Crystal	Space group	System	Method	Remark	Result	measured
YGa$_{2}$Ge$_{2}$	P$\bar{3}$m1, No. 164	-	r2SCAN meta-GGA	-	bare conduction-electron plasma energy E$_{p}$ 4.87 eV; minimum Drude plasma frequency over polarization directions 3.24 eV; lowest plasmon frequency 14.89 eV; total solar absorptance of an opaque surface 43 %; daylight transmittance of a 10 nm film 19 %; hyperbolic spectral bandwidth Δ(ħω) 0.00 eV	-
BiITe on WSi2N4	-	-	r2SCAN+rVV10	-	interlayer binding energy 14.7 meV/Å²; van der Waals gap 3.54 angstrom; interfacial dipole 0.127 eV	-
Fe$_{4}$Ir$_{2}$InSi	P$\bar{4}$m2, No. 115	-	r2SCAN meta-GGA	-	magnetic moment on the iridium atom 0.38 Bohr magnetons; magnetic moment on the indium atom -0.04 Bohr magnetons; magnetic moment on the silicon atom -0.05 Bohr magnetons	-
KLiHg$_{2}$F$_{8}$	P$\bar{1}$, No. 2	-	r2SCAN shifted to the HSE06 gap	-	theoretical energy difference ΔE (absorption onset minus band gap) 0.01 eV; photon energy hν at the 10 per micron onset of direct absorption 2.31 eV; direct absorption coefficient at 589 nm 0.00 per μm; ideal solar cell efficiency for a 0.5 μm thick absorber with direct absorption only 6.3 %	-
Co$_{3}$Pd	P6$_{3}$/mmc, No. 194	-	r2SCAN meta-GGA	-	mean Co Bader volume 10.7 Å³; mean Pd Bader volume 15.5 Å³	-
YHfIrO6	P-31c	-	r2SCAN meta-GGA	-	magnitude of the spin contribution to the iridium magnetic moment in the presence of SOC 0.72 Bohr magnetons; magnitude of the spin contribution to the oxygen magnetic moment in the presence of SOC 0.10 Bohr magnetons	-
CaCdCu$_{4}$O$_{6}$	Pmm2, No. 25	-	PBEsol+DMFT	-	maximum PM-phase persistent d-shell moment 0.834 Bohr magnetons; largest unscreened (instantaneous) d-shell local moment 0.936 Bohr magnetons	-
2H-AgCoO2	P63/mmc	at 600 K	r2SCAN+U	-	κ-weighted median phonon group velocity for transport along the most conductive direction 3.7 km s⁻¹; median lifetime of phonons carrying heat along the best-conducting direction 6.9 ps	-
MgPb2S2Se	Immm	-	mTASK	-	theoretical lowest direct band-gap energy E$_{dir}$ 2.550 eV	-
TiK2I2Br4	C2/m, #12	-	r2SCAN+rVV10	-	number of electrons in occupied 4p states per Br atom 5.4; barycentre of the filled part of the Br 4p band referenced to the valence band edge E$_{v}$ -1.91 eV	-
Cu$_{3}$O$_{3}$F	P$\bar{1}$, No. 2	-	r2SCAN shifted to the HSE06 gap	-	static refractive index n(0) 3.27; high-frequency dielectric constant 10.7; refractive index at 589 nm 3.23; birefringence Δn at long wavelengths 0.474; 589 nm birefringence 1.444; photon energy hν at the 1 per micron onset of direct absorption 1.49 eV	-
KRh(SO$_{4}$)$_{2}$	C2/m, No. 12	-	r2SCAN meta-GGA	-	conduction-band effective mass 2.10 mₑ	-
phosphorene on PtTeS	-	-	r2SCAN+rVV10	unreliable, as it has next to no gap	interlayer binding energy 19.2 meV/Å²; van der Waals gap 3.26 angstrom; interfacial dipole -0.318 eV	-
Sr$_{2}$Ag$_{4}$InGe$_{3}$	P$\bar{4}$m2, No. 115	-	r2SCAN meta-GGA	-	Sr 4d contribution to N(E$_{F}$) in states per eV per Sr atom 0.39; Ag 4d contribution to N(E$_{F}$) in states per eV per Ag atom 0.093; In 5s contribution to N(E$_{F}$) in states per eV per In atom 0.084; In 5p contribution to N(E$_{F}$) in states per eV per In atom 0.44; Ge 4s contribution to N(E$_{F}$) in states per eV per Ge atom 0.035; Ge 4p contribution to N(E$_{F}$) in states per eV per Ge atom 0.65	-
N	P$\bar{1}$, No. 2	under 2 GPa	r2SCAN+D3(BJ)	doubtful	lattice parameter along the a axis 3.552 angstrom; cell parameter along the b axis 3.647 angstrom; length of lattice vector c 4.958 angstrom; ρ$_{calc}$ 1.461 g/cm3; mean nearest-neighbour (NN) spacing 1.092 angstrom; shortest bond length from N to its first coordination sphere 1.092 angstrom	N2 (solid) at ambient pressure: density 1.026 g/cm³ (solid nitrogen, cryogenic)
film of RbH(110) (Fm$\bar{3}$m) on CuGaS$_{2}$(110) (I$\bar{4}$2d)	-	-	r2SCAN+rVV10 with HSE06 band edges	-	valence band offset ΔE$_{v}$ (positive if lower in the substrate) -0.589 eV; conduction band offset ΔE$_{c}$ (positive if lower in the substrate) 1.13 eV	-
BaIrSb2	Cmcm	121Sb Mössbauer spectrum	r2SCAN+rVV10	-	site-averaged isomer shift δ$_{IS}$ (rel. to InSb) 0.47 mm/s	-
amorphous Si3N4	-	Ti on Si's site	HSE06 hybrid DFT	this method missed its lab check in oxides; a learned potential made the glass; only 3 of 6 sites gave a value	site-to-site standard deviation of the vertical transition level (+1 → 0) relative to the valence band maximum 0.05 eV	-
Ag$_{2}$CuSiSSe$_{3}$	Cm, No. 8	-	PET-OMat-S (machine-learned potential)	-	average volume per atom 23.0 Å³/atom	-
Cu$_{3}$Ge	I4/mmm, No. 139	-	r2SCAN meta-GGA	-	ρ$_{calc}$ 8.86 g/cm3; E$_{hull}$ (compound itself excluded from the hull) 34 meV/atom; E$_{coh}$ per atom 3.85 eV atom⁻¹; D(E$_{F}$) 0.26 per eV per atom	-
Mg3Nb2O8	Cmce	-	r2SCAN meta-GGA	-	RMS atomic displacement (Mg, a axis, 298 K) 0.073 angstrom; RMS atomic displacement (Mg, b axis, 298 K) 0.081 angstrom; square root of the c-axis mean-square displacement (MSD) of Mg at 298 K 0.075 angstrom; RMS atomic displacement (Nb, a axis, 298 K) 0.068 angstrom; RMS atomic displacement (Nb, b axis, 298 K) 0.063 angstrom; square root of the c-axis mean-square displacement (MSD) of Nb at 298 K 0.062 angstrom	-
BaPTe$_{3}$	P2$_{1}$/c, No. 14	temperature: 300	r2SCAN meta-GGA	-	maximum directional lattice thermal conductivity at 300 K from the Boltzmann transport equation with r2SCAN 0.74 W m⁻¹ K⁻¹; mean κ$_{lat}$ at 300 K with no phonon–isotope scattering (r2SCAN phonon BTE) 0.57 W m⁻¹ K⁻¹; four-phonon contribution to the total scattering rate of heat-carrying phonons at 300 K (BTE, r2SCAN) 9.0 %; phonon mean free path at which the normalized cumulative κ$_{L}$ reaches 0.5 (BTE with r2SCAN, T = 300 K) 20.2 nm; phononic thermal conductivity κ$_{ph}$ parallel to the crystallographic a axis at 300 K from the BTE at the r2SCAN level 0.64 W m⁻¹ K⁻¹; phonon thermal conductivity along b at 300 K from r²SCAN Boltzmann transport calculations 0.47 W m⁻¹ K⁻¹	-
Fd-3m LaRh2(111) on R-3m Bi2Se3(0001)	-	-	r2SCAN+rVV10	-	smallest cross-interface atomic separation 2.40 angstrom; interfacial dipole -2.18 eV	-
Sr$_{2}$AlGaSn$_{2}$H$_{2}$	P3m1, No. 156	-	HSE06 hybrid DFT	-	theoretical lowest direct band-gap energy E$_{dir}$ 1.319 eV	-